First-principles data

AlNb2C2 [Immm] by HSEsol+SOC => unit-cell volume 120.7 Å³, number of atoms in the cell 10
cubic Ti3ZrO [Pm-3m] by DFT (r2SCAN) => unit-cell volume (5 atoms) 76.51 Å³
tetragonal ordered Nb2.5Ta0.5Ir [P-4m2] by SevenNet-l3i5 (machine-learned potential) => conventional cell volume (8 atoms) 139.3 Å³
tetragonal Cu3In [I4/mmm] by PET-OMat-S (machine-learned potential) => cell volume V 114.1 Å³, number of atoms in the cell 8